Calculations on PtIr5S8 (F-43m) with r²SCAN yield a reflectance (450 nm) of 40 %, a reflectance (550 nm) of 40 %, a reflectance (633 nm) of 35 % and a reflectance (650 nm) of 34 %.

Calculations on Hf3Zn (Pm-3m) with r²SCAN yield a reflectance (450 nm) of 55 %, a reflectance (550 nm) of 64 %, a reflectance (633 nm) of 64 % and a reflectance (650 nm) of 64 %.

Calculations on TaPd2Pt4 (C2/m) with r²SCAN yield a reflectance (450 nm) of 61 %, a reflectance (550 nm) of 59 %, a reflectance (633 nm) of 62 % and a reflectance (650 nm) of 63 %.

With r²SCAN, we obtain for SbAs3 (Pmmn) a reflectance (450 nm) of 63 %, a reflectance (550 nm) of 60 %, a reflectance (633 nm) of 60 % and a reflectance (650 nm) of 59 %.

With r²SCAN, we obtain for Zr3Mn2Ag (P4/mmm) a reflectance (450 nm) of 46 %, a reflectance (550 nm) of 55 %, a reflectance (633 nm) of 60 % and a reflectance (650 nm) of 60 %.

Calculations on Sc2Cu (Pnma) with r²SCAN yield a reflectance (450 nm) of 44 %, a reflectance (550 nm) of 46 %, a reflectance (633 nm) of 52 % and a reflectance (650 nm) of 52 %.

With r²SCAN, we obtain for Ca2Au2Al3 (C2/m) a reflectance (450 nm) of 59 %, a reflectance (550 nm) of 57 %, a reflectance (633 nm) of 61 % and a reflectance (650 nm) of 61 %.

With r²SCAN, we obtain for CaMgPt2Ge2 (P-3m1) a reflectance (450 nm) of 36 %, a reflectance (550 nm) of 58 %, a reflectance (633 nm) of 65 % and a reflectance (650 nm) of 64 %.